Computed values

Q: What does r²SCAN give for CuTb2KSe4 (space group Cmcm, orthorhombic)?
A: The unit cell volume (32 atoms) is 824.0 Å³.

Q: What does HSE06 give for Ni2UGe2 (space group I4/mmm, tetragonal)?
A: The unit-cell volume (Z = 2) is 160.3 Å³.

Task: estimate the r²SCAN result for Au4W (space group R-3m, rhombohedral).
Answer: unit cell volume (hexagonal axes) 256.1 Å³ and number of formula units Z 3

Task: estimate the PBE+U result for GaMn3K2O8 (space group C2/m, monoclinic).
Answer: volume of the unit cell (Z = 2) 364.6 Å³ and volume per atom 13.02 Å³